Computed values

## rhombohedral Ba2SrRuSe6 (R-3, #148)
MACE-MPA-0 (machine-learned potential) results
c11: 70.99 GPa
c12: 43.89 GPa
c13: 25.89 GPa
c33: 34.06 GPa
c44: 7.79 GPa

## orthorhombic Sr2ZnAsP (Cmc2_1, #36)
hybrid DFT (HSE06) results
computed band gap Eg: 1.2 eV

## cubic WAl12 (Im-3, #204)
DFT (r2SCAN) results
upper limit of the phonon spectrum: 384 cm^-1
mean phonon frequency: 235 cm^-1
Debye temperature from the mean phonon frequency: 450 K
largest gap in the vibrational density of states (VDOS): 0 cm^-1
zero-point energy (ZPE): 43.7 meV atom⁻¹
constant-volume specific heat capacity at 298 K: 0.570 kJ/(kg K)

## rhombohedral Ta4MoOSe9 (R3m, #160)
r²SCAN+rVV10 results
net magnetization: 0.1 μB per atom

## monoclinic LaU2O7 (P2_1/m, #11)
r²SCAN+U results
mean atomic volume: 14 Å³ per atom

## fcc cobalt
DFT (r2SCAN) results
net magnetization: 1.8 μB per atom
measured: saturation moment per atom = 1.7 μB (fcc, bulk phase value)

## tetragonal NdSF (P4/nmm, #129)
DFT (r2SCAN) results
principal component of the electric field gradient at the sulfur site: -2.62 ×10²¹ V/m²
ηQ(S): 0.00
modulus of the sulfur nuclear quadrupole coupling e²Qq/h: 4.39 MHz
highest nuclear quadrupole resonance frequency of sulfur: 2.20 MHz
principal component of the electric field gradient at the fluorine site: 1.14 ×10²¹ V/m²
ηQ(F): 0.00

## monoclinic Cu3RhF9 (Cc, #9)
DFT (r2SCAN) results
energy above the ground-state hull: 118 meV atom⁻¹
E_coh per atom: 3.63 eV per atom
crystallographic density Dx: 4.73 g/cm³

## ZrTiCu (P4/mmm)
DFT (r2SCAN) results
bulk modulus K: 122 GPa

## monoclinic silicon arsenide
r²SCAN and r²SCAN+rVV10 results
static dielectric constant: 10

## amorphous Si63N27C10 at 2.537 g/cm³
r²SCAN+rVV10 results
remark: a learned potential made the glass; this method failed its lab check; its conductivities tend to be low
thermal conductivity (Allen-Feldman, 100 K): 0.419 W/m-K
thermal conductivity (Allen-Feldman, 150 K): 0.608 W/m-K
thermal conductivity (Allen-Feldman, 200 K): 0.730 W/m-K
thermal conductivity (Allen-Feldman, 250 K): 0.810 W/m-K
thermal conductivity (Allen-Feldman, 400 K): 0.927 W/m-K
thermal conductivity (Allen-Feldman, 500 K): 0.961 W/m-K

## cubic TaMn4Ir (F-43m, #216)
DFT (r2SCAN) results
density of states at the Fermi level: 0.60 per eV per atom

## La3Y3Bi3Te2Se (Cm)
hybrid DFT (HSE06) results
DOS near EF (about ±0.4 eV): 0.389 states/eV per atom
alloy formation enthalpy from the R3m parent compounds LaYBiTe and LaYBiSe: 6.902 meV atom⁻¹

## tetragonal La2Pd4AuSi3 (P-4m2, #115)
DFT (r2SCAN) results
DOS at the Fermi level (SOC included): 0.55 per eV per atom

## rhombohedral NbVRu3Sn2 (R3m, #160)
TPSS results
DOS near EF (about ±0.2 eV): 0.084 states/eV per atom

## orthorhombic Be2AlPN4 (Pmn2_1, #31)
DFT (r2SCAN) results
crystallographic density Dx: 3.27 g/cm³
decomposition energy (negative if stable): -16 meV atom⁻¹
E_coh per atom: 5.52 eV per atom